Computed values

HfRu₂In₂ (I4/mmm) / r²SCAN / total magnetic moment 0.00 μB per formula unit
Ca2Ag2Sn2Te5 (P-3m1) / r²SCAN+rVV10 / total magnetic moment 0.00 μB per formula unit
Mn₃FeCo₄ (I4/mmm) / PBEsol (remark: doubtful) / total magnetic moment 0.00 μB per formula unit
MnFe₃Si₈ (P4/mmm) / r²SCAN (remark: the magnetic order is undecided) / total magnetic moment 1.21 μB per formula unit
KSc₂F₇ (Cmmm) / PBE0 / total magnetic moment 0.00 μB per formula unit
I₂O₅ (P2₁/c) / r²SCAN+rVV10 / total magnetic moment 0.00 μB per formula unit
Ti₃Cu₂ (I4/mmm) / r²SCAN / total magnetic moment 0.00 μB per formula unit
TiFeRh₃ZnAl₂ (Pmm2) / r²SCAN / total magnetic moment 0.00 μB per formula unit
TiNiSi-type LaPtSn (Pnma) / PBE / total magnetic moment 0.00 μB per formula unit
half-Heusler MgCuSb (F-43m) / r²SCAN / total magnetic moment 0.00 μB per formula unit
CsRb₂RuCl₆ (R-3m) / r²SCAN+rVV10 / total magnetic moment 1.0 μB per formula unit
Mg₂RuH₄ (Cmcm) / r²SCAN / total magnetic moment 0.00 μB per formula unit